Calculated properties

Task: estimate the r²SCAN result for BeHg3Se2Te2 (space group No. 35).
Answer: conventional cell volume 462.4 Å³ and number of atoms in the cell 16

Task: estimate the MACE-MPA-0 (machine-learned potential) result for SnSi2O6 (space group No. 5).
Answer: conventional cell volume 268.1 Å³ and number of formula units Z 2

Task: estimate the r²SCAN result for Zn2GeS4 (space group No. 31).
Answer: conventional cell volume (Z = 2) 297.5 Å³

Task: estimate the SevenNet-0 (machine-learned potential) result for SnSe2 (space group Fd-3m).
Answer: conventional cell volume (Z = 16) 1351 Å³ and volume per atom 28.14 Å³